DFT results

Compound & Symmetry & Method & Remark & Net magnetic moment [μB/formula unit] \\
\hline
MgCdTe₂ & P-4m2 & r2SCAN+rVV10 & - & 0.00 \\
Na₂ScPuTe₄ & P2/m & r2SCAN+rVV10 & - & 0.00 \\
CsBiFe₂O₅ & P4/mmm & r2SCAN+rVV10 & - & 0.00 \\
Sr₁₁P₆O₂ & P-4m2 & DFT (r2SCAN) & - & 0.00 \\
AlRhS₃ & R3c & DFT (r2SCAN) & - & 0.00 \\
LaYCo₂ & Amm2 & hybrid DFT (HSE06) & other calculations of this phase find no net moment & 1.30 \\
Ca₄Cu₃Al & Pmm2 & DFT (r2SCAN) & - & 0.00 \\
BaCuFeO₃ & Ima2 & r2SCAN+U & - & 0.00 \\
Hg₂Ir₂O₇ & Fd-3m & r2SCAN+rVV10 & the magnetic order is undecided & 1.14 \\
Mg₂Ni₂Al & I4/mmm & DFT (r2SCAN) & - & 0.00 \\
AgInF₄ & I4₁/a & DFT (r2SCAN) & - & 0.00 \\
Tl2NpO4 & I4/mmm & DFT (r2SCAN) & - & 0.00 \\
antifluorite Be2B & Fm-3m & DFT (PBEsol) & - & 0.00 \\
RbHgCl₃ & P6₃/mmc & DFT (r2SCAN) & - & 0.00 \\
GeF₂ & P-3m1 & rev-vdW-DF2 & - & 0.00 \\
Au₄Ga₃ & I-43d & DFT (r2SCAN) & - & 0.00 \\
AgCd₂AlSe₄ & I-42m & r2SCAN+rVV10 & - & 0.00 \\
Ba2VOF6 & Cc & PBE+U & - & 1.0 \\
Mn₃Fe₃BAs₂ & P-62m & DFT (r2SCAN) & - & 15.02 \\
Rb2Co2O5 & Cccm & DFT (r2SCAN) & - & 0.00 \\
ScInN2 & Fd-3m & DFT (r2SCAN) & - & 0.00 \\
La₂Pd₃Al₂ & Cmcm & DFT (r2SCAN) & - & 0.00 \\
Cs₂KAlP₂ & Ibam & r2SCAN+rVV10 & - & 0.00 \\
ThBeSi & P6₃/mmc & DFT (r2SCAN) & - & 0.00 \\
MnPd2 & Fmmm & DFT-LDA & - & 0.00 \\
HoOH & F-43m & DFT (PBEsol) & other calculations of this phase find no net moment & 4.00 \\
CaRu₂Se₅ & P2₁/m & DFT (r2SCAN) & - & 0.00 \\
LiFeAs & P4/nmm & DFT (r2SCAN) & other calculations of this phase find no net moment & 2.17 \\
Ca₂MnWO₆ & R3 & r2SCAN+U & - & 0.00 \\
CsAgYBr₆ & C2 & r2SCAN+rVV10 & - & 0.00 \\
ZnZrGeO₅ & Pbam & r2SCAN+U & - & 0.00 \\
Zn₂Ta₂VO₈ & C2/c & r2SCAN+U & - & 0.00 \\